Computed values

Crystal  Space group  Method  Result
zinc-blende MgSe  No. 216  DFT-PBE  volume of the conventional unit cell 215.1 Å³; number of atoms in the cell 8
monoclinic C13H13NOS  No. 4  r2SCAN+rVV10  volume of the conventional unit cell 570.7 Å³; number of atoms in the cell 58; volume per atom 9.840 Å³
hexagonal As3Ba5Cu  No. 193  vdW-DF-cx  volume of the conventional unit cell 590.4 Å³; number of atoms in the cell 18
rhombohedral AlBiSe3  No. 167  DFT-PBEsol  volume of the conventional unit cell (hexagonal axes, 30 atoms) 692.9 Å³
trigonal Bi2MnV  No. 164  DFT-PBE  volume of the conventional unit cell (Z = 1) 92.04 Å³
tetragonal BRbS6  No. 81  DFT-r2SCAN  volume of the conventional unit cell (8 atoms) 225.7 Å³; volume per atom 28.21 Å³
monoclinic GeO8SiZr2  No. 12  rigid-ion Morse (force field)  volume of the conventional unit cell 258.9 Å³; number of atoms in the cell 24; volume per atom 10.79 Å³
orthorhombic CuGaSrZn2  No. 44  DFT-r2SCAN  volume of the conventional unit cell (Z = 2) 194.0 Å³
tetragonal F8KNpRb2  No. 119  r2SCAN+U  volume of the conventional unit cell (24 atoms) 442.6 Å³
triclinic As3GeHg2PSi  No. 1  DFT-r2SCAN  volume of the conventional unit cell 191.5 Å³; number of formula units Z 1; volume per atom 23.94 Å³
monoclinic LaP2  No. 9  DFT-r2SCAN  volume of the conventional unit cell 1117 Å³; number of atoms in the cell 48; volume per atom 23.27 Å³
monoclinic Nb4Si4Ta3Ti  No. 12  DFT-PBEsol  volume of the conventional unit cell (Z = 2) 387.3 Å³
tetragonal Br4CsORu  No. 131  DFT-r2SCAN  volume of the conventional unit cell (Z = 2) 584.1 Å³
SiSn  P3m1  vdW-DF-cx  volume of the conventional unit cell (6 atoms) 165.7 Å³
monoclinic BaO6ScSrTa  No. 8  DFT-PBEsol  volume of the conventional unit cell (Z = 2) 267.3 Å³
rhombohedral Mg5Se4Te  No. 166  DFT-r2SCAN  volume of the conventional unit cell (hexagonal axes, 30 atoms) 648.6 Å³